First-principles data

zeta-Fe2N-type tungsten hemicarbide by PET-OMat-S (machine-learned potential) => cell volume (12 atoms) 151.9 Å³, volume per atom 12.66 Å³
C10H14AgNO6S [P21] by r2SCAN+rVV10 => cell volume (Z = 2) 613.1 Å³
Zr2W3Al [R-3m] by SevenNet-0 (machine-learned potential) => unit-cell volume (hexagonal axes) 334.3 Å³, number of atoms in the cell 18
Sr2SnZrO6 [P4/mmm] by SevenNet-0 (machine-learned potential) => cell volume 143.8 Å³, number of formula units Z 1, volume per atom 14.38 Å³
TiTaC2 [P4/mmm] by optB86b-vdW => volume of the conventional unit cell (4 atoms) 42.60 Å³
CsPb2PuBr8 [P2/m] by r2SCAN+rVV10 => cell volume 460.2 Å³, number of atoms in the cell 12
TaRh5 [Cmmm] by HSE => unit-cell volume (12 atoms) 168.8 Å³
Y3ScO6 [R-3] by HSE => unit cell volume (hexagonal axes, 60 atoms) 841.8 Å³, volume per atom 14.03 Å³
Cs2Au2Tl2O [C2/m] by r²SCAN => unit-cell volume (14 atoms) 421.3 Å³, volume per atom 30.09 Å³
Ru7Ir3 [P-6m2] by PET-OMat-S (machine-learned potential) => volume of the conventional unit cell (Z = 1) 139.8 Å³
CoFe [R-3m] by GGA-PBEsol => volume of the unit cell (hexagonal axes) 65.19 Å³, number of formula units Z 3
cubic ZrO2 [Fm-3m] by vdW-DF3-opt2 => volume of the conventional unit cell 132.4 Å³, number of formula units Z 4, volume per atom 11.03 Å³
CsRbGeBr4 [I4mm] by GGA-PBEsol => cell volume V 511.4 Å³, number of atoms in the cell 14, volume per atom 36.53 Å³
diniobium pentoxide [Pbam] by GGA-PBE => cell volume 246.8 Å³, number of atoms in the cell 14
SrSi4O9 [P21] by r²SCAN => volume of the conventional unit cell 391.4 Å³, number of formula units Z 2
Ca2Cu4GeAs3 [P-4m2] by MACE-MPA-0 (machine-learned potential) => unit cell volume 180.1 Å³, number of atoms in the cell 10
RhAl4 [R-3m] by DFT-LDA => unit cell volume (hexagonal axes) 224.6 Å³, number of formula units Z 3
rhombohedral sodium hexafluoroarsenate(V) by PBE+D4 => volume of the unit cell (hexagonal axes) 308.2 Å³, number of formula units Z 3
Cs2Cu2TeSe [Pm] by r²SCAN => unit cell volume 238.4 Å³, number of formula units Z 1, volume per atom 39.74 Å³
Ti6NbAlC4 [P-6m2] by SOGGA => cell volume V (Z = 1) 149.6 Å³
lanthanum copper oxyselenide [P4/nmm] by GGA-PBEsol => unit cell volume 139.3 Å³, number of formula units Z 2, volume per atom 17.41 Å³
Hg2OCl [C2/c] by HSE => volume of the conventional unit cell 674.2 Å³, number of atoms in the cell 32
Mn8N [Fm-3m] by MACE-MPA-0 (machine-learned potential) => unit cell volume (36 atoms) 387.8 Å³
C2H5N5 [P2_1/c] by r2SCAN+rVV10 => cell volume V 398.4 Å³, number of formula units Z 4, volume per atom 8.300 Å³